Simulation summary

Within optB88-vdW, GeCu (P6₃/mmc) is found to have a volume of 16.2 Å³ per atom. Zr3VPt12 (P4/mmm) was studied in r2SCAN, where its volume equals 15.9 Å³ per atom. Rh₂MgCaO₅ (C2/m) was studied in r2SCAN, where its volume equals 10.7 Å³ per atom. Within r2SCAN, ZnSc₆S₂ (P6̄2m) is found to have a volume of 19.1 Å³ per atom. Within r2SCAN+rVV10, CdTl₂Br₂F₂ (I4/mmm) is found to have a volume of 23.8 Å³ per atom. Within PBEsol, RbKZnO2 (I4mm) is found to have a volume of 21.3 Å³ per atom. Within r2SCAN, BeCd₅S₃Se₃ (P3m1) is found to have a volume of 25.2 Å³ per atom. Within PBEsol, Cr₂C (Pnnm) is found to have a volume of 9.5 Å³ per atom.